When TlCsBr₄ (space group P2₁2₁2₁, orthorhombic) is calculated with r²SCAN+rVV10, the phonon entropy Sph(50 K) is 91.2 J/(mol K), the phonon entropy Sph(100 K) is 171.6 J/(mol K), the phonon entropy Sph(200 K) is 267.0 J/(mol K), the phonon entropy Sph(298 K) is 325.2 J/(mol K), the phonon entropy Sph(600 K) is 428.4 J/(mol K) and the phonon entropy Sph(1000 K) is 504.6 J/(mol K).
When As₀.₁₁Sb₀.₁₇Se₀.₆₁S₀.₁₁ glass is calculated with r²SCAN+rVV10 (remark: a learned potential made the glass), the vibrational entropy at room temperature is 5.14 k_B per atom and the phonon zero-point energy is 25.4 meV atom⁻¹.
When Ba₂BO₃Br (space group P-3m1, trigonal) is calculated with DFT (r2SCAN), the CV at 50 K is 49.0 J/(mol K), the CV at 100 K is 88.9 J/(mol K), the CV at 200 K is 119.0 J/(mol K), the CV at 298 K is 135.1 J/(mol K), the CV at 600 K is 158.2 J/(mol K) and the CV at 1000 K is 167.3 J/(mol K).
When In₂Sr₃ (space group C2/c, monoclinic) is calculated with DFT (r2SCAN), the distance to the convex hull is 0.0 meV atom⁻¹, the atomization energy per atom is 2.52 eV per atom, the DOS at the Fermi level is 0.67 per eV per atom, the unrenormalized Sommerfeld coefficient γ0 is 7.90 mJ/(mol K²) and the crystallographic density Dx is 4.42 g/cc.